Computed values

PBEsol gives MgZnSi₂As₄ (No. 82) a lowest ω_opt(Γ) (< 0 if imaginary) of 67.48 1/cm.
PBEsol gives Ti₂V₃C₄ (No. 12) (at 8 GPa) a lowest ω_opt(Γ) (< 0 if imaginary) of 233.3 1/cm.
HSE06 gives ScCu₄In (No. 216) a lowest ω_opt(Γ) (< 0 if imaginary) of 101.2 1/cm.
r²SCAN gives Ba₃Zr₂PbO₉ (No. 164) a lowest ω_opt(Γ) (< 0 if imaginary) of 80.03 1/cm, a mean electronic dielectric constant ε∞ of 4.625, a long-wavelength index of refraction (isotropic average) of 2.151 and a refractive index difference ne − no of -0.002.
SevenNet-l3i5 (machine-learned potential) predicts that Ca2Y6Ga3Si (I4mm) (remark: doubtful: it relaxed to a cell whose proportions differ from the given one's by over 8%) has a lowest ω_opt(Γ) (< 0 if imaginary) of 50.99 1/cm.
MACE-MPA-0 (machine-learned potential) gives SrZnSbH (No. 156) a lowest ω_opt(Γ) (< 0 if imaginary) of 105.6 1/cm.
PET-MAD-S 1.6 (machine-learned potential) predicts that Mg4S2SeTe (P3m1) has a lowest ω_opt(Γ) (< 0 if imaginary) of 26.82 1/cm.
r²SCAN predicts that NbGa (Cmcm) has a lowest ω_opt(Γ) (< 0 if imaginary) of 94.23 1/cm.
PET-OMat-S (machine-learned potential) gives TaWMo₂P₄ (No. 38) a lowest ω_opt(Γ) (< 0 if imaginary) of 103.0 1/cm.
PBEsol gives Cd2SnGeP4 (I-4) a lowest ω_opt(Γ) (< 0 if imaginary) of 57.89 1/cm.
r²SCAN gives CuPbBi (F-43m) (at 3 GPa) a lowest ω_opt(Γ) (< 0 if imaginary) of 68.70 1/cm.
GFN1-xTB (tight binding) predicts that ordered Ge₀.₅Si₂.₅C (No. 25) (+3.6% uniaxial strain along [100]) has a lowest ω_opt(Γ) (< 0 if imaginary) of 103.4 1/cm.
r²SCAN+D3(BJ) gives C₈H₂₈F₆N₂O₄V₂ (No. 2) (at 1 GPa) a lowest ω_opt(Γ) (< 0 if imaginary) of 50.29 1/cm.
PBEsol gives CaYIr₂Ga (No. 44) (+4.5% shear strain between [001] and [100]) a lowest ω_opt(Γ) (< 0 if imaginary) of 87.87 1/cm.
r²SCAN gives Zn₂BC₂ (No. 139) a lowest ω_opt(Γ) (< 0 if imaginary) of 127.8 1/cm.
r²SCAN predicts that TiZrCrRu (No. 99) has a lowest ω_opt(Γ) (< 0 if imaginary) of 137.6 1/cm.